With r²SCAN+D3(BJ)-ATM+SOC, we obtain for orthorhombic Ru₂PtCuAl₂(010) in Cmmm (12.6 Å film) an electronic DOS in a window of about ±0.2 eV centered on the Fermi energy of 0.843 states/eV per atom. With r2SCAN, we obtain for V in Im-3m an elastic shear modulus of 30 GPa and an E-modulus of 86 GPa. As measured, it has a shear modulus of 46.4 GPa and a Young's modulus of 128 GPa (bcc, 298 K). Calculations on monoclinic Na₂Cr₂VTe₆ in C2/m with r²SCAN+rVV10 yield a V/N of 27.3 Å^3/atom. Calculations on monoclinic Sr₂Ru₃O₁₀(110) on H-phase Ti₂AlN(0001) with r²SCAN+rVV10 yield a work of separation of 8.63 J/m2, a shortest distance across the interface of 1.87 Å and a contact potential difference Φ(film) − Φ(substrate) of 0.49 eV. With r²SCAN+rVV10 with HSE06 band edges, we obtain for Fm-3m MgS(100) on Fd-3m Bi2Sn2O7(110) a hole barrier from the film into the substrate of 1.25 eV and an electron barrier from the substrate into the film of 1.58 eV. Calculations on monoclinic MgVSiO₅ in Cc with r²SCAN+U yield an average on-site plus induced spin moment μs per V of 1 Bohr magnetons. With HSE06, we obtain for triclinic In₄Sn₃O₁₂ in P1 a computed largest spacing between adjacent energy levels near the Fermi level of 2.819 eV and a computed HOMO-LUMO gap of 2.819 eV. In the lab, In4Sn3O12 (phase not stated) shows an optical gap of 3.5 eV (film, 1e+21 carriers per cm³, 298 K, rough value, sputtered at room temperature, degenerate n-type, optical transmission). Calculations on monoclinic K₂IrBr₂F₄ in C2/m with r2SCAN yield a magnetic moment of 0.11 μ_B/atom.